Calculated properties

Crystal & Method & Interfacial energy [J/m²] \\
\hline
Sn deposited on α-Ga$_2$O$_3$ (0001) & r2SCAN & 0.90 \\
CaAg deposited on ZnS (001) & r2SCAN & -2.32 \\
Hf$_2$Si deposited on Si (100), with segregated Se & r2SCAN & 0.94 \\
ErAu deposited on β-Ga$_2$O$_3$ (100) & r2SCAN & -3.49 \\
ZrSi deposited on Si (110), with segregated Sb & r2SCAN & 1.45 \\
Ag on ZnTe(110) & r2SCAN & 0.665 \\
ZrVSi on GaAs(001) & r2SCAN & -0.49 \\
Tl on CdS(10-10) & r2SCAN & 0.23 \\